- MnTaNbO₆ (P2₁2₁2): DFT-HSE06 theoretical band gap E_g 3.66 eV
- HfCo2P2 (I4/mmm): DFT-r2SCAN d_NN(Co–P) 2.19 angstrom, d_NN(Hf–P) 2.83 angstrom
- Pd2SeBr2 (I41/amd): r2SCAN+rVV10 d_NN(Pd–Se) 2.40 angstrom, d_NN(Pd–Br) 2.47 angstrom
- Ca₃Au₄Ga₇ (C2/m): DFT-r2SCAN Ca 3d PDOS at E_F (states/eV/Ca atom) 0.35, Au 5d PDOS at E_F (states/eV/Au atom) 0.074, Ga 4s PDOS at E_F (states/eV/Ga atom) 0.060, Ga 4p PDOS at E_F (states/eV/Ga atom) 0.34
- ZrSnF₆ (Fm3̄m): DFT-r2SCAN 4d orbital population per Zr atom (occupied states) 1.5, Zr 4d-band center vs. VBM (occupied states) -4.80 eV, 5s orbital population per Sn atom (occupied states) 1.9, Sn 5s-band center vs. VBM (occupied states) -2.78 eV, 5p orbital population per Sn atom (occupied states) 0.6, Sn 5p-band center vs. VBM (occupied states) -4.92 eV
- Ti₆MoGa (P6̄m2): DFT-r2SCAN volume-normalised absorption cross-section of a small spherical particle in water over 400–700 nm 13 μm²/μm³, volume-normalised absorption cross-section of a small spherical particle in water over 700–1350 nm 3.6 μm²/μm³
- wurtzite MgTe, substitutional O impurity at the Te site: r2SCAN+rVV10 with HSE06 band edges zero-phonon line for hole capture in charge state -1 2.99 eV, Franck–Condon relaxation energy on hole trapping by the -1 charge state 0.20 eV, average phonon energy for hole capture in charge state -1 36 meV, lower bound on the HR factor for hole capture at charge -1 5.5, classical activation energy for non-radiative capture of a hole by the defect with charge -1 9.91 eV, PL band maximum ħω_max for radiative capture of a VBM hole in charge state -1 2.79 eV
- Hf₃Fe (P4/mmm): LDA+SOC average DOS within approximately ±0.2 eV of the Fermi level 1.234 states/eV per atom, largest single-site spin moment (m_max) 0.289 μB, highest atom-resolved orbital moment m_L in absolute value 0.009 μB
- Ta₂Ru₃IrAl₂ (P4mm): PET-OMAD-S (machine-learned potential) (remark: without LO-TO splitting) highest optical phonon frequency at Γ 362 1/cm
- CuSbTe₃ (P2₁/m): r2SCAN+rVV10 Cu 3d PDOS at E_F (states/eV/Cu atom) 0.22, Sb 5s PDOS at E_F (states/eV/Sb atom) 0.036, Sb 5p PDOS at E_F (states/eV/Sb atom) 0.13, Te 5s PDOS at E_F (states/eV/Te atom) 0.016, Te 5p PDOS at E_F (states/eV/Te atom) 0.44
- In₂Al₅As₆Sb (R3m), +0.75% axial strain in the [11̄00] direction: DFT-r2SCAN energy difference ΔE with respect to the unstrained lattice 0.429 meV/atom, stress along the uniaxial loading direction (positive for tension) 0.738 GPa
- NiBi₂ (C2/m): DFT-r2SCAN 450 nm reflectance 57 %, 550 nm reflectance 58 %, 633 nm reflectance 59 %, 650 nm reflectance 60 %
- TiTcIrSn (F4̄3m): DFT-r2SCAN d_NN(Tc–Sn) 2.73 angstrom, d_NN(Ti–Ir) 2.73 angstrom, d_NN(Ti–Tc) 2.73 angstrom
- Hf₄As₈O₂₇ (P1): derived from HSE06, and from the study of self-trapping (r2SCAN, with the carrier's self-interaction removed), with any spin-orbit correction theoretical self-trapped electron level above the VBM (any SOC correction included in the gap) 1.60 eV
- YTlGeCl₆ (P312): DFT (LDA) bulk modulus 24 GPa
- BaAs₂P (C2/m), for T = 600 K: r2SCAN+rVV10 κ_L,a 1.1 W m⁻¹ K⁻¹, κ_L along b 1.1 W m⁻¹ K⁻¹, κ_L,c 1.4 W m⁻¹ K⁻¹
- Sr₂Rh₂Al (C2/c): DFT-r2SCAN ω_p 3.17 eV, root mean square (RMS) electron velocity on the Fermi surface 4.74 ×10⁵ m/s, ρ_0λ product 24.5 ×10⁻¹⁶ Ω m², plasma frequency along the direction where it is lowest 2.95 eV, largest principal plasma frequency 3.53 eV, resistivity scaling figure of merit ρλ for the best axis 20.6 ×10⁻¹⁶ Ω m²
- Cd₂P₃Cl (C2/c): r2SCAN+rVV10 net spin moment 0.00 μ_B/atom
- TaN(100)/1L WSe₂ contact: r2SCAN+rVV10 interlayer distance 2.88 angstrom, work function Φ of the contact 3.12 eV, vacuum level shift on adding the 2D layer 0.814 eV
- Ag₃NpCl₇ (Cm): r2SCAN+rVV10 E_above_hull 62 meV/atom, cohesive energy per atom 3.45 eV atom⁻¹, mass density 4.51 g/cm³, formation energy with SOC -1.316 eV atom⁻¹
- Be3MgS3Se (P3m1): BLYP+U static relative permittivity 7.9
- Ba₂CaWO₆(101) (I4/m), terminated by half a plane of Ca over BaO, from the bulk band edges: DFT-r2SCAN surface EA 0.15 eV
- PtNiSi2 (Pm): DFT-PBEsol volume 13.4 Å3/atom
- tetragonal AlInAs₂(112) [zincblende (110)]/tetragonal CaO₂(001) interface: r2SCAN+rVV10 with HSE06 band edges hole barrier from AlInAs₂ into CaO₂ 1.76 eV, electron barrier from CaO₂ into AlInAs₂ -1.95 eV